First-principles data

| compound | symmetry | method | result |
|---|---|---|---|
| Na2DyTmTe4 | P2/m | r²SCAN+rVV10 | effective mass of holes in the a direction 0.37 mₑ; b-axis hole effective mass 0.38 mₑ; effective hole mass along the ab-plane normal 2.5 mₑ |
| Tl₃Y₂PuSe₆ | C2/m | r²SCAN+rVV10 | mh* at 8° from [101̄] 14 mₑ; mh* at 2° from [101] 36 mₑ; b-axis hole effective mass 43 mₑ |